Computed values

Crystal  Space group  Functional  Remark  Result
ZnNiO2  I41/amd  hybrid DFT (HSE06)  -  largest atomic magnetic moment 1.69 μB; μ_0M_s 0.00 T; energy by which FM order is favored over the best competing order -74 meV per magnetic atom
AuGaSiF6  P3  DFT (r2SCAN)  -  largest atomic magnetic moment 0.06 μB; absolute spin polarisation at the Fermi level 42 %
V5GeSi2  Fmmm  DFT (r2SCAN)  the magnetic order is undecided  largest atomic magnetic moment 0.36 μB; μ_0M_s 0.00 T; absolute spin polarisation at the Fermi level 0.00 %; energy by which FM order is favored over the best competing order -1 meV per magnetic atom
CaMo2O4  Fd-3m  r2SCAN+U  -  largest atomic magnetic moment 1.77 μB; μ_0M_s 0.00 T; energy by which FM order is favored over the best competing order -81 meV per magnetic atom
BaW2O6  Cmcm  hybrid DFT (HSE06)  -  largest atomic magnetic moment 0.20 μB; μ_0M_s 0.08 T
Mn3Ga2Al2  I4/mmm  DFT (r2SCAN)  -  largest atomic magnetic moment 3.23 μB; μ_0M_s 0.40 T; absolute spin polarisation at the Fermi level 13 %; energy by which FM order is favored over the best competing order -35 meV per magnetic atom
CuAlF6  R-3  DFT (r2SCAN)  -  largest atomic magnetic moment 1.26 μB; μ_0M_s 0.27 T; energy by which FM order is favored over the best competing order 3 meV per magnetic atom
Sn3NbTe5  Cmcm  r2SCAN+rVV10  -  largest atomic magnetic moment 1.52 μB; μ_0M_s 0.00 T; absolute spin polarisation at the Fermi level 0.00 %; energy by which FM order is favored over the best competing order -174 meV per magnetic atom
G-phase MnAl12  -  DFT (r2SCAN)  -  largest atomic magnetic moment 2.09 μB; μ_0M_s 0.00 T; absolute spin polarisation at the Fermi level 0.00 %; energy by which FM order is favored over the best competing order -97 meV per magnetic atom